We ran r2SCAN with spin–orbit coupling on TaFeRuAl [F-43m] and found that its valence-band Δ<sub>SO</sub> is 0.047 eV, its spin splitting ΔE<sub>VB</sub> is 0.00 meV, its energy separation of the spin-split conduction bands is 0.00 meV and its conduction-band spin-splitting coefficient α is 0.07 eV Å.
When monoclinic Sr<sub>2</sub>CeHfAs<sub>4</sub> [No. 10] is calculated with r2SCAN with spin–orbit coupling, the valence-band Δ<sub>SO</sub> is 0.13 eV, the spin splitting ΔE<sub>VB</sub> is 0.00 meV, the spin-splitting parameter α of the valence band is 0.00 eV Å, the energy separation of the spin-split conduction bands is 0.00 meV and the conduction-band spin-splitting coefficient α is 0.00 eV Å.
We ran r2SCAN with spin–orbit coupling on orthorhombic CdBeS<sub>2</sub> [No. 33] and found that its valence-band Δ<sub>SO</sub> is 0.075 eV, its spin splitting ΔE<sub>VB</sub> is 0.00 meV and its energy separation of the spin-split conduction bands is 0.00 meV.
We ran r2SCAN with spin–orbit coupling on rock-salt yttrium nitride [No. 225] and found that its valence-band Δ<sub>SO</sub> is 0.055 eV, its spin splitting ΔE<sub>VB</sub> is 0.00 meV, its spin-splitting parameter α of the valence band is 0.00 eV Å, its energy separation of the spin-split conduction bands is 0.00 meV and its conduction-band spin-splitting coefficient α is 0.00 eV Å.
When cubic SrSnF<sub>6</sub> [No. 225] is calculated with r2SCAN with spin–orbit coupling, the valence-band Δ<sub>SO</sub> is 0.032 eV, the spin splitting ΔE<sub>VB</sub> is 0.00 meV, the spin-splitting parameter α of the valence band is 0.00 eV Å, the energy separation of the spin-split conduction bands is 0.00 meV and the conduction-band spin-splitting coefficient α is 0.00 eV Å.
When YCuSe2 [P2/m] is calculated with r2SCAN with spin–orbit coupling, the valence-band Δ<sub>SO</sub> is 0.22 eV, the spin splitting ΔE<sub>VB</sub> is 0.00 meV, the spin-splitting parameter α of the valence band is 0.00 eV Å, the energy separation of the spin-split conduction bands is 0.00 meV and the conduction-band spin-splitting coefficient α is 0.00 eV Å.
We ran r2SCAN with spin–orbit coupling on tetragonal MgHg<sub>2</sub>CdSe<sub>4</sub> [No. 121] and found that its valence-band Δ<sub>SO</sub> is 0.30 eV, its spin splitting ΔE<sub>VB</sub> is 4 meV, its spin-splitting parameter α of the valence band is 0.33 eV Å, its energy separation of the spin-split conduction bands is 0.00 meV and its conduction-band spin-splitting coefficient α is 0.16 eV Å.
When Li4RhF7 [F-43m] is calculated with r2SCAN with spin–orbit coupling, the valence-band Δ<sub>SO</sub> is 0.24 eV, the spin splitting ΔE<sub>VB</sub> is 15 meV, the spin-splitting parameter α of the valence band is 0.06 eV Å and the energy separation of the spin-split conduction bands is 0.00 meV.
When tetragonal RaZn<sub>2</sub>As<sub>2</sub> [No. 139] is calculated with r2SCAN with spin–orbit coupling, the valence-band Δ<sub>SO</sub> is 0.44 eV, the spin splitting ΔE<sub>VB</sub> is 0.00 meV, the spin-splitting parameter α of the valence band is 0.00 eV Å, the energy separation of the spin-split conduction bands is 0.00 meV and the conduction-band spin-splitting coefficient α is 0.00 eV Å.
When cubic NaAu<sub>3</sub>ZrSe<sub>4</sub> [No. 215] is calculated with r2SCAN with spin–orbit coupling, the valence-band Δ<sub>SO</sub> is 0.086 eV, the spin splitting ΔE<sub>VB</sub> is 0.00 meV and the energy separation of the spin-split conduction bands is 0.00 meV.